trirutile cobalt antimonate by r2SCAN+U => separation of the two highest valence bands in the VBM spin channel 0.00 eV
monoclinic AgFeP2O7 (space group P2_1/c) by r2SCAN+U => separation of the two highest valence bands in the VBM spin channel 0.00 eV
monoclinic Tl2VBr2Cl4 (space group C2/m) by r2SCAN+U+rVV10 => separation of the two highest valence bands in the VBM spin channel 0.03 eV
Gd2CF2 (space group P-3m1) by DFT-r2SCAN => separation of the two highest valence bands in the VBM spin channel 0.00 eV
tetragonal Cs2WI2Cl4 (space group I4/mmm) by r2SCAN+U+rVV10 => separation of the two highest valence bands in the VBM spin channel 0.00 eV
trigonal Gd2H2IBr3 (space group P3m1) by r2SCAN+rVV10 => separation of the two highest valence bands in the VBM spin channel 0.00 eV
orthorhombic CaGdCuTeSe2 (space group Cmcm) by r2SCAN+rVV10 => separation of the two highest valence bands in the VBM spin channel 0.13 eV
tetragonal Sr2NiH5 (space group I4mm) by DFT-r2SCAN => separation of the two highest valence bands in the VBM spin channel 0.57 eV